DFT results

We ran DFT (r2SCAN) on KBeAs [P63/mmc] and found that its shear modulus μ is 34 GPa and its elastic modulus is 80 GPa. When Fr2LiIr(CN)6 [Fm-3m] is calculated with DFT (r2SCAN), the shear modulus μ is 7.1 GPa, the elastic modulus is 19.6 GPa, the Poisson ratio is 0.38, the mass per unit volume is 4.29 g/cm^3, the B is 27.8 GPa and the universal elastic anisotropy index is 3.3. When Ca2Pt2Ga [C2/c] is calculated with DFT (r2SCAN), the shear modulus μ is 37.4 GPa, the elastic modulus is 97.7 GPa, the Poisson ratio is 0.31, the mass per unit volume is 8.50 g/cm^3, the B is 82.4 GPa and the universal elastic anisotropy index is 0.37. We ran DFT (r2SCAN) on LaNiP [I41md] and found that its shear modulus μ is 52.5 GPa, its elastic modulus is 136 GPa, its Poisson ratio is 0.30, its mass per unit volume is 6.63 g/cm^3, its B is 112 GPa and its universal elastic anisotropy index is 0.04. We ran DFT (r2SCAN) on ZnAl2As2Te [C2221] and found that its shear modulus μ is 36 GPa and its elastic modulus is 91 GPa. When La2Pd4Ga3Sn [P-4m2] is calculated with DFT (r2SCAN), the shear modulus μ is 20.4 GPa, the elastic modulus is 57.5 GPa, the Poisson ratio is 0.41, the mass per unit volume is 8.40 g/cm^3, the B is 105 GPa and the universal elastic anisotropy index is 1.6. We ran r²SCAN+rVV10 on La3MgBi5 [P63/mcm] and found that its shear modulus μ is 16.0 GPa, its elastic modulus is 43.9 GPa, its Poisson ratio is 0.37, its mass per unit volume is 9.06 g/cm^3, its B is 55.9 GPa and its universal elastic anisotropy index is 0.94. When Hf3SnO8 [P2] is calculated with DFT (r2SCAN), the shear modulus μ is 82 GPa and the elastic modulus is 216 GPa. When Zr6FeGe2 [P-62m] is calculated with DFT (r2SCAN), the shear modulus μ is 53.9 GPa, the elastic modulus is 139 GPa, the Poisson ratio is 0.29, the mass per unit volume is 6.93 g/cm^3, the B is 108 GPa and the universal elastic anisotropy index is 1.1. We ran DFT (r2SCAN) on DyThNi4 [Pmmm] and found that its shear modulus μ is 17.4 GPa and its elastic modulus is 49.9 GPa. We ran DFT (r2SCAN) on ZrCoP [P-62m] and found that its shear modulus μ is 93 GPa and its elastic modulus is 239 GPa. When α-NdB3O6 is calculated with DFT (r2SCAN), the shear modulus μ is 59 GPa and the elastic modulus is 154 GPa. When Bi2ZnS4 [Fd-3m] is calculated with r²SCAN+rVV10, the shear modulus μ is 23.8 GPa, the elastic modulus is 64.1 GPa, the Poisson ratio is 0.35, the mass per unit volume is 5.88 g/cm^3, the B is 69.9 GPa and the universal elastic anisotropy index is 0.06. When Ti6AgBi [Amm2] is calculated with DFT (r2SCAN), the shear modulus μ is 38.9 GPa, the elastic modulus is 104 GPa, the Poisson ratio is 0.34, the mass per unit volume is 6.91 g/cm^3, the B is 106 GPa and the universal elastic anisotropy index is 0.41. We ran DFT (r2SCAN) on PrPdZn [P-62m] and found that its shear modulus μ is 27.3 GPa, its elastic modulus is 74.1 GPa, its Poisson ratio is 0.35, its mass per unit volume is 8.15 g/cm^3, its B is 84.6 GPa and its universal elastic anisotropy index is 0.25. When Sr8V6O19 [C2] is calculated with r²SCAN+U, the shear modulus μ is 80.4 GPa, the elastic modulus is 203 GPa, the Poisson ratio is 0.26, the mass per unit volume is 5.15 g/cm^3, the B is 141 GPa and the universal elastic anisotropy index is 0.07. When Ca8Fe3N8 [C2/m] is calculated with DFT (r2SCAN), the shear modulus μ is 48 GPa and the elastic modulus is 122 GPa. When CaGa2As2 [P63/mmc] is calculated with DFT (r2SCAN), the shear modulus μ is 45.5 GPa, the elastic modulus is 110 GPa, the Poisson ratio is 0.21, the mass per unit volume is 4.78 g/cm^3, the B is 62.2 GPa and the universal elastic anisotropy index is 0.02. Measurements on CaGa2As2 (trigonal) find a density of 4.793 g/cm³ (200 K, calculated from X-ray cell). We ran r²SCAN+U on scheelite-type NaCeMo2O8 [I-4] and found that its shear modulus μ is 33 GPa and its elastic modulus is 86 GPa. When LaCu2Ga3 [P6/mmm] is calculated with DFT (r2SCAN), the shear modulus μ is 53 GPa and the elastic modulus is 134 GPa. We ran r²SCAN+rVV10 on PtNb8S20 [C2/m] and found that its shear modulus μ is 22.9 GPa, its elastic modulus is 58.1 GPa, its Poisson ratio is 0.27, its mass per unit volume is 4.56 g/cm^3, its B is 34.5 GPa and its universal elastic anisotropy index is 3.9. When Ba3BiN [P63/mmc] is calculated with r²SCAN+rVV10, the shear modulus μ is 17 GPa and the elastic modulus is 42 GPa. When Tl4WO5 [I4] is calculated with r²SCAN+U, the shear modulus μ is 20 GPa and the elastic modulus is 52 GPa. When calcite-type FeBO3 is calculated with r²SCAN+U, the shear modulus μ is 104 GPa and the elastic modulus is 264 GPa. Experiment gives it a shear modulus of 115.1 GPa (trigonal, 298 K, Hill average of single-crystal stiffnesses, Brillouin scattering).